First-principles data

Calculations on Sr2(NO3)(OH)3 [No. 189] with hybrid DFT (HSE06) yield a clamped-ion dielectric permittivity ε(∞) of 2.63, a refractive index n of 1.62, a birefringence δ of 0.079, an optical reflectivity at photon energies below Eg of 0.056 and an electronic part of the polarisability (αel) of 11.3 Å³ per formula unit. With r2SCANh, we obtain for CsCdP7 [No. 146] a clamped-ion dielectric permittivity ε(∞) of 4.73, a lowest Γ-point optical vibrational wavenumber of -25 cm⁻¹ and a highest zone-centre vibrational frequency including the LO shift of 474 cm⁻¹. With r2SCAN and HSE06, we obtain for EuAl3(BO3)4 [C2] a clamped-ion dielectric permittivity ε(∞) of 3.09, a lattice contribution to the static dielectric constant of 8.04, a refractive index n of 1.76, a birefringence δ of 0.081, an optical reflectivity at photon energies below Eg of 0.076 and an electronic part of the polarisability (αel) of 17.9 Å³ per formula unit. Calculations on Na4OI2 [No. 139] with hybrid DFT (HSE06) yield a clamped-ion dielectric permittivity ε(∞) of 3.16, a refractive index n of 1.78, a birefringence δ of 0.001, an optical reflectivity at photon energies below Eg of 0.078 and an electronic part of the polarisability (αel) of 17.2 Å³ per formula unit. With r2SCAN and HSE06, we obtain for gadolinium tungstate [No. 60] a clamped-ion dielectric permittivity ε(∞) of 2.59, a lattice contribution to the static dielectric constant of 3.74, a refractive index n of 1.61, a birefringence δ of 0.019, an optical reflectivity at photon energies below Eg of 0.054 and an electronic part of the polarisability (αel) of 30.7 Å³ per formula unit. Calculations on ScNb3O6 [P63/mcm] with r2SCANh yield a clamped-ion dielectric permittivity ε(∞) of 8.97, a lowest Γ-point optical vibrational wavenumber of 86 cm⁻¹ and a highest zone-centre vibrational frequency including the LO shift of 740 cm⁻¹. With DFT (r2SCAN), we obtain for PdB2O4 [No. 122] a clamped-ion dielectric permittivity ε(∞) of 4.16, a lattice contribution to the static dielectric constant of 2.24, a refractive index n of 2.04, a birefringence δ of 0.062, an optical reflectivity at photon energies below Eg of 0.117 and an electronic part of the polarisability (αel) of 7.96 Å³ per formula unit. With hybrid DFT (HSE06), we obtain for Li7TaO6 [No. 146] a clamped-ion dielectric permittivity ε(∞) of 3.13, a refractive index n of 1.77, a birefringence δ of 0.037, an optical reflectivity at photon energies below Eg of 0.077 and an electronic part of the polarisability (αel) of 12.7 Å³ per formula unit.